First-principles data

CuHg<sub>2</sub>AlTe<sub>4</sub> in I-42m, temperature: 600, bands: hse06, carriers: holes, doping: 19
functional: derived from AMSET without the carriers' screening of phonons (r²SCAN's bands fitted to HSE06's, with spin-orbit coupling), and from the phonons' Boltzmann equation (r²SCAN)
figure of merit zT at 600 K and optimal hole doping, with κ<sub>l</sub> scaled from its 300 K value: 0.63